First-principles data

r2SCAN+rVV10 predicts that sodium ytterbium tin oxide (Na<sub>2</sub>Yb<sub>9</sub>Sn<sub>3</sub>O<sub>4</sub>) (space group Cmmm, #65) has a conventional cell volume (36 atoms) of 741.6 Å³.
GGA-PBEsol predicts that Ca4SnPbO8 (space group P2/m) has a unit cell volume of 186.5 Å³ and a number of formula units Z of 1.
PBE+U predicts that CdHgV2O7 (space group Ima2) has a unit cell volume of 539.0 Å³, a number of formula units Z of 4 and a volume per atom of 12.25 Å³.
GGA-PBE gives quartz (silica) (space group P3<sub>2</sub>21, #154) a cell volume V of 120.8 Å³, a number of formula units Z of 3 and a volume per atom of 13.43 Å³.